compound; space group; system; theory; remark; result; lab value
Pd7AgGa2; I4/mmm; -; r2SCAN; -; "avg. Bader charge (Pd) -0.22 e; avg. Bader charge (Ag) 0.15 e; avg. Bader charge (Ga) 0.68 e"; -
Sr₈NiMn₂N₈; C2/m; -; r2SCAN; -; transport spin polarization P_t 100 %; -
AgCuHgGeS₄; I4̄; electron transport; r2SCAN with spin–orbit coupling; The undoped crystal's own electrons and holes change the coefficient by 10 μV/K or more up to 10¹⁸ per cm³ at 600 K and up to 10¹⁹ at 900 K, and the second set's often at heavier doping and lower temperature too. Those values hang on the gap, and on giving electrons and holes the same relaxation time. r2SCAN usually makes a gap too narrow. HSE06 gives these bands a gap of 1.03 eV; "Seebeck coefficient S at T = 900 K and doping concentration 1e+18 cm⁻³ -122 uV/K; Seebeck coefficient S at T = 900 K and doping concentration 1e+19 cm⁻³ -143 uV/K; Seebeck coefficient S at T = 900 K and doping concentration 1e+20 cm⁻³ -98 uV/K"; -
ZrV₆Sn₆; P6/mmm; -; r2SCAN; -; "V_zz(Zr) -1.62 ×10²¹ V/m²; asymmetry parameter of the electric field gradient at Zr 0.57; size of the Zr NMR quadrupolar coupling C_Q 6.89 MHz; highest NQR transition frequency for Zr 1.96 MHz; V_zz(V) -5.57 ×10²¹ V/m²; asymmetry parameter of the electric field gradient at V 0.64"; -
Ag₂FeInO₄; P3̄m1; -; r2SCAN+U; -; "average on-site force constant of Ag 128 N/m; average on-site force constant of Fe 180 N/m; average on-site force constant of In 312 N/m; average on-site force constant of O 188 N/m"; -
MgCd₂O₃; Cc; -; r2SCAN; -; "electron density-of-states effective mass 0.22 m0; conduction band effective density of states N_c at 300 K 2.5e+18 cm^-3; energy separation between the two lowest conduction bands 4.32 eV; hole effective mass m_p* 2.5 m0; m_dh* 3.1 m0; N_V (300 K) 1.3e+20 cm^-3"; -
Ta₃Nb₂Au₂; P1̄; -; r2SCAN; -; "mean Ta Bader volume 16.8 Å^3; mean Nb Bader volume 16.0 Å^3; mean Au Bader volume 20.5 Å^3"; -
CuTi(PO₄)₂(010) surface; P2₁/m; outermost layer O, subsurface O and CuTiP₂O₄, from the bulk band edges; r2SCAN; -; valence band maximum below the vacuum level 7.9 eV; -
BaYF5; P4/mmm; -; r2SCAN; -; "pressure derivative of the band gap 48.0 meV/GPa; calculated hydrostatic deformation potential of the gap (dE_g/dlnV) -4.50 eV; calculated logarithmic volume derivative of the minimum direct bandgap -4.50 eV; bulk modulus 93.6 GPa"; -
Be₂InGa₃Sn₂As₈(120) surface; P2; -; r2SCAN; may be polar; specific surface energy 0.8 J m⁻²; -
Cd₃Hg₂S₄Te; Imm2; ε_biax = +1.5% in the (100) plane; r2SCAN; -; "longest Hg bond length in the first coordination shell 2.811 Å; ε_⊥ (normal to the (100) plane) -1.427 %"; -
RhPd₃; Pmmm; -; HSE06; doubtful: it includes the strain energy of another functional's geometry; total-energy difference E − E_Pmmn -37.64 meV atom⁻¹; -
Cu5Ag; P4/mmm; -; isotropic Eliashberg theory in r2SCAN; -; superconducting T_c within the isotropic approximation to Eliashberg theory 0.0 K; -
Sc4TaIr5; P4/mmm; -; r2SCAN; -; "number of electrons in occupied 3d states per Sc atom 1.9; band center ε_3d − E_F of occupied Sc states -3.19 eV; number of electrons in occupied 5d states per Ta atom 3.8; band center ε_5d − E_F of occupied Ta states -4.15 eV; number of electrons in occupied 5d states per Ir atom 8.0; band center ε_5d − E_F of occupied Ir states -3.45 eV"; -
Mg₃RuRh₂Sn₃; P6̄2m; -; PBEsol; -; "elastic stiffness coefficient c44 50.86 GPa; Poisson's ratio (Hill) 0.315; longitudinal acoustic velocity (polycrystalline average) 4.828 km/s; aggregate shear-wave velocity V_S 2.509 km/s; Debye temperature derived from elastic moduli 321.0 K"; -
Bi₂TeSeBr₂; P3m1; -; r2SCAN+rVV10; -; calculated energy band gap 1.2 eV; -
C₇H₁₀F₆O₃; P2₁; -; r2SCAN+rVV10; -; "number of electrons in occupied 2p states per F atom 5.3; normalized first moment of the occupied F 2p projected density of states about the VBM -5.05 eV"; -
non-crystalline AlPO₄; -; -; r2SCAN+rVV10; "a learned potential made the glass; this method failed its lab check; its conductivities tend to be low"; "κ_AF at 100 K 0.422 W/m-K; κ_AF at 150 K 0.574 W/m-K; κ_AF at 200 K 0.681 W/m-K; κ_AF at 250 K 0.759 W/m-K; κ_AF at 400 K 0.898 W/m-K; κ_AF at 500 K 0.949 W/m-K"; -
strontium orthogermanate; Fddd; absolute temperature 300 K; r2SCAN; -; "cubic anharmonic force as a percentage of the harmonic force at classical thermal displacements 17; percentage contribution of four-phonon processes to the scattering of heat-carrying phonons 5; percentage contribution of tunneling to thermal conductivity 7"; -
CuAuIn2S4; Fmm2; -; r2SCAN; -; CBM effective mass 0.24 m0; -
HfTiZr₄Si₄; P4/m; ε_biax = -2% in the (001) plane; r2SCAN; -; "density of states within about 0.2 eV of the Fermi energy 0.860 states/eV per atom; elastic strain energy 13.39 meV atom⁻¹; average in-plane stress (tensile positive) -5.898 GPa"; -
Ba₈ZnIn₂; C2/m; -; r2SCAN; -; "closest Ba–In contact distance 3.54 Å; closest Ba–Zn contact distance 3.54 Å"; -
SrPd₂In₅; Immm; -; r2SCAN; -; "shear modulus μ 29.3 GPa; E 76.5 GPa; lateral contraction ratio ν 0.31; density ρ 7.69 g/cm³; bulk modulus 64.8 GPa; A_U 0.18"; -
TbNiSi₂; Cmcm; -; r2SCAN; -; electronic density of states at the Fermi level N(E_F) 0.35 per eV per atom; -
NaErCl₄; P2/c; -; r2SCAN+rVV10 and r2SCAN; -; "electron Fröhlich coupling constant 5.94; Fröhlich α (holes) 13.2; ⟨ħω_LO⟩ 27 meV"; -
Ca2RhAgGa; Imm2; -; HISS; -; softest optical mode frequency at q = 0 (negative if unstable) 91.55 cm-1; -
dimercury diiodide; I4/mmm; -; HSE06+D3; -; "density ρ 7.294 g/cm³; average nearest-neighbor distance 2.678 Å; c-axis lattice parameter 11.70 Å; average distance from the I site to its first coordination shell 2.732 Å"; density 7.7 g/cm³ (tetragonal, 298 K), a = 4.93, c = 11.64 Å (D3_1 type)
CsBe₄As₃; P4/mmm; uniaxially strained by +3% along [001], zero transverse strain; HSE06; -; "calculated E_g (direct) 1.400 eV; hole effective mass (harmonic mean over directions) 0.276 m0; elastic strain energy 3.831 meV atom⁻¹; axial stress under uniaxial loading (tensile positive) 2.157 GPa"; -
ZnIn₂SiO₆; R3; -; r2SCAN; -; "softest optical mode frequency at q = 0 (negative if unstable) 112.0 cm-1; relative permittivity ε_r (electronic contribution, averaged over directions) 4.072; long-wavelength refractive index n_∞ averaged over polarisation directions 2.018; extraordinary minus ordinary refractive index -0.064"; -
NiSi(001)/Si(001) interface; -; -; r2SCAN; "an idealized interface; this method failed its lab check"; "Φ_Bn 0.67 eV; SBH for holes 0.11 eV"; -
InGa₂BP₄; R3m; ε_biax = +0.5% in the (0001) plane; GFN1-xTB (tight binding); -; softest optical mode frequency at q = 0 (negative if unstable) 44.23 cm-1; -
filled skutterudite LaRu₄P₁₂(100) surface; -; outermost layer LaP₄, subsurface 4 P and, on the other side, outermost layer 4 P, subsurface 4 Ru; r2SCAN; -; "surface energy averaged over both terminations 1.37 J m⁻²; tensile surface stress averaged over both faces and all in-plane directions 0.0 N/m"; -